formula, symmetry, theory, remark, result
La5IrPb2, #55, r²SCAN+rVV10, -, magnetic moment 0.00 μB per formula unit
Ca2N, #141, r2SCAN, -, total magnetic moment 0.82 μB/formula unit
CuSiO3, #51, LDA+U, not the ground state, total spin moment 1.0 μB per formula unit
Lu2Pd2In, #127, r2SCAN, -, total spin moment per formula unit 0.00 μB